Within HSE06, Li2Si3O7 (Aem2, orthorhombic) is found to have a computed smallest direct gap of 7.30 eV.

Ta5SnH4 (P-4m2, tetragonal) was studied in a learned potential, where its MLIP-relaxed energy of the most stable alternative polymorph from a structure search relative to the MLIP-relaxed crystal equals -29 meV atom⁻¹.

Within r²SCAN+rVV10, Cs3KH4 (I-43m, cubic) is found to have a hydrogenic acceptor ionization energy EA of 134.31 meV, an effective acceptor Bohr radius aA of 4.7 Å, an ionisation energy of a hydrogen-like donor of 175.22 meV, a donor Bohr radius of 3.7 Å and a static dielectric constant for point-charge screening of 12.0.

Within HSE06, MgSiTe3 (C2/m, monoclinic) is found to have a computed VBM–CBM gap of 1.3 eV.

Mg2MnCrTe4 (I-42m) was studied in PBE, where its cell volume per atom equals 33 Å³ per atom.

Within r²SCAN, Ti2VCo (Fm-3m) is found to have an E_f of -0.2 eV per atom.

tarapacaite (K2CrO4) was studied in HSE06, where its computed smallest direct gap equals 4.50 eV.

Within PBEsol, HfZrO4 (P-4m2, tetragonal) ([001]–[110] shear strain: +6.75%) (remark: doubtful) is found to have a static dielectric constant of 39. In the lab, Hf0.5Zr0.5O2 (alloy, Pca21) shows a static permittivity of 36 (10 nm film, 1 kHz, zero bias, oxygen-rich (10 s ozone dose), ferroelectric, small-signal capacitance).